DFT results

r2SCAN+rVV10 gives monoclinic CrTlGeTe<sub>3</sub> (P2<sub>1</sub>/m, #11) a resistivity times mean free path along worst axis of 668 ×10⁻¹⁶ Ω m² and a spin polarisation of current of 99 %.
r2SCAN gives orthorhombic ReWTi (Cmcm, #63) a resistivity times mean free path along worst axis of 19.4 ×10⁻¹⁶ Ω m².